First-principles data

compound; symmetry; theory; remark; result
amorphous Al0.7Lu0.3O0.91N0.39 on GaN; -; r2SCAN with hybrid band edges; a learned potential made the glass; valence band offset (VBO, barrier for holes) 0.227 eV
ordered AlAs₀.₅P₀.₅; P4̄m2; r2SCAN; -; energy separation between the two highest valence bands 0.00 eV